DFT results

PET-OMAD-S (machine-learned potential) gives AlSiP3 (Pnma) a cell volume V of 349.5 Å³ and a number of formula units Z of 4.
MACE-MPA-0 (machine-learned potential) gives CoNi2Pd (P4/mmm) a unit cell volume (4 atoms) of 48.93 Å³.
r2SCAN+rVV10 predicts that CaSn4Te5 (R-3m) has a unit-cell volume (hexagonal axes, 30 atoms) of 960.6 Å³.
PBE+D3(BJ) gives 3R-TaS2 (R3m) a volume of the unit cell (hexagonal axes, Z = 3) of 168.5 Å³.
r2SCAN+rVV10 gives BeNiHfS4 (I4/mcm) a volume of the unit cell of 455.8 Å³, a number of atoms in the cell of 28 and a volume per atom of 16.28 Å³.
HSE06 predicts that ZnAl2B6 (P6/mmm) has a unit cell volume of 77.70 Å³ and a number of atoms in the cell of 9.
WC predicts that antiperovskite Cr3GaN has a cell volume V of 54.41 Å³, a number of atoms in the cell of 5 and a volume per atom of 10.88 Å³.
MACE-MPA-0 (machine-learned potential) gives TaCoMo (P3m1) a volume of the conventional unit cell of 44.45 Å³, a number of atoms in the cell of 3 and a volume per atom of 14.82 Å³.
PBEsol gives RuRh3 (P4/mmm) a volume of the unit cell (Z = 1) of 53.90 Å³.
r2SCAN predicts that AgZn2Al (R3m) has a cell volume (hexagonal axes, 12 atoms) of 186.1 Å³ and a volume per atom of 15.51 Å³.
LDA gives ordered InP0.5As0.5 (P3m1) a unit-cell volume (4 atoms) of 104.9 Å³.
PET-OMat-S (machine-learned potential) gives AlGa2Ge (P4/mmm) a unit-cell volume (Z = 1) of 74.17 Å³.
PBEsol predicts that CaRhAs (P213) has a volume of the unit cell of 254.0 Å³ and a number of formula units Z of 4.
r2SCAN predicts that LaRhPtIn2 (P4/nmm) has a unit-cell volume (10 atoms) of 224.4 Å³.
r2SCANh gives Si2SeS3 (P2221) a unit cell volume of 279.7 Å³ and a number of formula units Z of 2.
HSE06 predicts that In2GaAlN4 (Pm) has a cell volume of 104.9 Å³, a number of formula units Z of 1 and a volume per atom of 13.11 Å³.
vdW-DF2 predicts that Cu3Ni3Sn2 (Fmmm) has a cell volume V of 482.8 Å³, a number of formula units Z of 4 and a volume per atom of 15.09 Å³.
r2SCAN predicts that ordered SrRu2Si0.5Ge1.5 (Amm2) has a volume of the conventional unit cell (20 atoms) of 380.7 Å³ and a volume per atom of 19.04 Å³.
PBE gives SrAl2SnO6 (R32) a volume of the unit cell (hexagonal axes) of 323.2 Å³, a number of formula units Z of 3 and a volume per atom of 10.77 Å³.
r2SCAN gives KSc21B24Sb6N6 (P-62m) a unit cell volume (Z = 1) of 792.9 Å³ and a volume per atom of 13.67 Å³.
r2SCAN gives Zn3Al3SbAs2Se3 (Cm) a unit cell volume of 572.8 Å³ and a number of formula units Z of 2.
LDA gives Cs3Al2F9 (R3m) a cell volume V (hexagonal axes, Z = 3) of 693.8 Å³.
RPBE+D3 gives wurtzite AlSb a unit cell volume (4 atoms) of 118.5 Å³ and a volume per atom of 29.64 Å³.
HSE06 predicts that Mg2Si5N8 (Cc) has a cell volume (Z = 4) of 672.0 Å³.
r2SCAN+rVV10 gives AlBSF4 (P-1) a unit-cell volume (70 atoms) of 1012 Å³.
r2SCAN predicts that AgCuF3 (Imma) has a cell volume (20 atoms) of 242.6 Å³.
PET-OMat-S (machine-learned potential) gives TiWNb5Ru7 (Amm2) a unit cell volume of 444.0 Å³ and a number of atoms in the cell of 28.
MACE-MPA-0 (machine-learned potential) gives Ti3Fe3AsP2 (P-62m) a volume of the unit cell of 113.6 Å³, a number of formula units Z of 1 and a volume per atom of 12.62 Å³.
r2SCAN+U+rVV10 predicts that MnIn2I8 (C2/m) has a conventional cell volume (Z = 2) of 901.1 Å³ and a volume per atom of 40.96 Å³.
r2SCAN gives Ca3ScPt4 (P4/mmm) a cell volume (8 atoms) of 160.3 Å³.
PBEsol+U predicts that GdNi2B2C (I4/mmm) has a conventional cell volume (Z = 2) of 128.7 Å³ and a volume per atom of 10.73 Å³.
r2SCAN+D3(BJ) gives Mg2STe (R3m) a unit cell volume (hexagonal axes) of 657.4 Å³ and a number of formula units Z of 6.